Computed values

When hexagonal CaHfSe₃ (P6₃/mmc) is calculated with r2SCAN+rVV10, the ε2 at 3 eV excluding the intraband (Drude) term is 8.1 and the ε2 at 5 eV excluding the intraband (Drude) term is 7.0.
We ran r2SCAN with HSE06 band edges on the crystalline NiRe/amorphous ZrO₂ interface, with 2 interfacial O atoms per nm² (remark: a learned potential made the glass; doubtful) and found that its p-SBH is 3.384 eV.
We ran r²SCAN on Ag3In2Sn (Cmcm) and found that its bare plasma frequency ωpl is 6.48 eV, its r.m.s. Fermi speed is 10.1 ×10⁵ m/s, its interconnect figure of merit ρλ is 12.7 ×10⁻¹⁶ Ω m², its minimum plasma frequency is 6.05 eV, its Drude plasma energy (maximum over directions) is 6.77 eV and its ρλ product along the best axis is 11.8 ×10⁻¹⁶ Ω m².
When a SnO/WSi₂N₄ van der Waals heterostructure is calculated with r2SCAN+rVV10, the binding energy Eb is 13.6 meV/Å^2, the van der Waals gap is 3.78 angstrom and the interlayer dipole step is 0.146 eV.
We ran a learned potential, on a structure that the potential relaxed and DFT didn't on tetragonal TaMo₂Mn₄B₄ (I4/mmm) and found that its volume after relaxation with a machine-learning interatomic potential instead of DFT is 10.42 Å^3/atom, its energy of formation ΔEf from a machine-learned interatomic potential at the geometry optimized with that potential rather than DFT is -0.312 eV/atom and its MLP-predicted formation energy with respect to competing phases for a structure relaxed by the MLP only, without DFT is 141 meV per atom.
We ran r2SCAN+U on BiMnO4 (Cmcm) and found that its number of electrons in occupied 2p states per O atom is 4.9 and its band center ε_2p − E_VBM of occupied O states is -3.50 eV.
When Y4CuZn (P4/mmm) is calculated with r²SCAN, the B0 is 55 GPa.
When rhombohedral Sr₂PdAlO₆ (R-3m) is calculated with r²SCAN, the formation energy is -2.22 eV/atom.
We ran r2SCAN+U on tetragonal CaCrF₄ (I4/mcm) and found that its shear modulus μ is 40.1 GPa, its Young modulus is 104 GPa, its Poisson ratio (ν) is 0.30, its crystallographic density Dx is 3.59 g/cm^3, its bulk modulus under hydrostatic loading is 83.8 GPa and its Ranganathan–Ostoja-Starzewski anisotropy index is 0.08.
We ran HSE on monoclinic Ba₂TcF₈ (C2/m) and found that its calculated Eg (direct) is 5.44 eV.
We ran r2SCAN+rVV10 on orthorhombic BaAl₂Se₂S₂ (Cccm) and found that its shear modulus μ is 21.0 GPa, its Young modulus is 52.8 GPa, its Poisson ratio (ν) is 0.26, its crystallographic density Dx is 3.63 g/cm^3, its bulk modulus under hydrostatic loading is 35.0 GPa and its Ranganathan–Ostoja-Starzewski anisotropy index is 0.42.
We ran r2SCAN shifted to the HSE06 gap on monoclinic LiY₂OsO₆ (P2₁/c) and found that its refractive index extrapolated to infinite wavelength is 2.18, its high-frequency dielectric constant is 4.77, its refractive index at a wavelength of 589 nm is 2.29, its optical anisotropy Δn in the long-wavelength limit is 0.099, its birefringence value (Δn) at λ = 589 nm is 0.152 and its photon energy at which the direct absorption coefficient reaches 1 μm⁻¹ is 2.67 eV.
We ran r2SCAN with spin–orbit coupling on n-type carriers in trigonal CaZn₂N₂ (P-3m1) and found that its thermoelectric power at 900 K and a carrier density of 1e+18 cm⁻³ is -411 μV K⁻¹, its thermoelectric power at 900 K and a carrier density of 1e+19 cm⁻³ is -222 μV K⁻¹ and its thermoelectric power at 900 K and a carrier density of 1e+20 cm⁻³ is -84 μV K⁻¹.
We ran GGA-PBEsol on rhombohedral SrClBr (R-3m) ((11-20) plane strained biaxially by -1%) and found that its lowest q = 0 optical phonon frequency ν_opt (minus sign if imaginary) is 59.18 cm⁻¹, its orientationally averaged electronic relative permittivity εr,∞ is 3.239 and its orientationally averaged refractive index in the long-wavelength limit is 1.800.
When rhombohedral antimony(III) iodide (R-3) is calculated with HSE, the calculated Eg is 3.01 eV. Experiment gives SbI3 (R-3) a band gap of 2.3 eV.
When monoclinic Rb₃TlCl₆ (P2₁/c) is calculated with r2SCAN+rVV10, the shear modulus μ is 8.7 GPa, the Young modulus is 22.7 GPa, the Poisson ratio (ν) is 0.30, the crystallographic density Dx is 3.65 g/cm^3, the bulk modulus under hydrostatic loading is 19.0 GPa and the Ranganathan–Ostoja-Starzewski anisotropy index is 0.12.
We ran r²SCAN on tetragonal BeCdSn₂P₄ (I-4) and found that its largest electro-optic tensor element rij is 2.23 pm/V, its maximum electro-optic figure of merit n³r is 74.4 pm/V and its maximum n³r/ε with ε along the applied field is 5.86 pm/V.
We ran r²SCAN on La2Ni3RuSb4 (P-4m2) and found that its average volume per atom is 20.6 Å^3/atom.
When the (10-11) surface of ZrCo3B2 (P6/mmm) (ending in B over ZrCo2) is calculated with r²SCAN, the work function Φ is 4.42 eV.
We ran r2SCAN+rVV10 on an Ir(111) coating on LaAlO₃(10−14) and found that its interlayer distance at the interface is 2.02 angstrom.
When triclinic C₁₈H₁₄MnN₈O₄ (P-1) is calculated with r2SCAN+rVV10, the B0 is 15 GPa.
When monoclinic PtZn₂Ga₈ (C2/m) is calculated with r²SCAN, the number of electrons in occupied 4p states per Ga atom is 2.1 and the normalized first moment of the occupied Ga 4p projected density of states about EF is -3.97 eV.
When tetragonal Y₂Rh₄Pt₂B (I4/mmm) is calculated with r²SCAN, the volume-normalised absorption cross-section of a small spherical particle in water over 400–700 nm is 12 μm²/μm³ and the volume-normalised absorption cross-section of a small spherical particle in water over 700–1350 nm is 6.5 μm²/μm³.
We ran r²SCAN on Mg2In3CrS8 (R-3m) and found that its formation energy is -1.08 eV/atom.